First-principles data

Q: What does DFT (r2SCAN) give for Sr2Bi2Se5 in #164?
A: The E_form is -1.27 eV per atom.

Task: estimate the DFT (r2SCAN) result for a randomly mixed alloy of Be0.933Ag0.067Se in #216.
Answer: E_form -0.85 eV per atom

Q: What does MACE-MPA-0 (machine-learned potential) give for CuInHf2O6 in R3?
A: The E_form is -2.61 eV per atom.

Task: estimate the DFT (r2SCAN) result for bismuth tantalate (BiTaO4) in #15.
Answer: E_form -2.28 eV per atom

Task: estimate the DFT (r2SCAN) result for Ti4GeN2 in #63.
Answer: E_form -1.41 eV per atom

Q: What does DFT (r2SCAN) give for BaCaCuGeSi2 in #69?
A: The E_form is -0.52 eV per atom.

Task: estimate the DFT-PBEsol result for YCo2As2 in I4/mmm.
Answer: E_form -0.78 eV per atom

Q: What does r²SCAN+rVV10 give for CuIn3Se5 in P1?
A: The E_form is -0.61 eV per atom.

Q: What does r²SCAN+D4 give for In6S7 in P21/m?
A: The E_form is -0.72 eV per atom.

Task: estimate the DFT (r2SCAN) result for CrNi2Ir in Pnma.
Answer: E_form -0.06 eV per atom

Q: What does DFT (r2SCAN) give for Rb2LaYO4 in #10?
A: The E_form is -2.93 eV per atom.

Task: estimate the DFT (r2SCAN) result for a randomly mixed alloy of GaN0.923P0.077 in #216.
Answer: E_form -0.57 eV per atom

Task: estimate the BEEF-vdW result for K2Au2SnS4 in #2.
Answer: E_form -0.74 eV per atom

Task: estimate the optB86b-vdW result for gadolinium monosilicide (GdSi) in #62.
Answer: E_form -0.83 eV per atom

Q: What does DFT (r2SCAN) give for Ni6Sn2P in P-62m?
A: The E_form is -0.25 eV per atom.

Q: What does rev-vdW-DF2 give for Zr2ZnAl in #139 (remark: doubtful: it includes the strain energy of another functional's geometry)?
A: The E_form is -0.37 eV per atom.